AlGaN2 (#156) | DFT-r2SCAN | r2SCAN λ_ep at a hole doping of 0.1 h⁺/atom: 0.23 | Allen–Dynes log-average phonon frequency (0.1 holes/atom, r2SCAN): 35.3 meV | r2SCAN superconducting transition temperature from anisotropic theory with 0.1 holes per atom: 0.0 K | r2SCAN superconducting transition temperature at a doping of 0.1 holes per atom: 0.0 K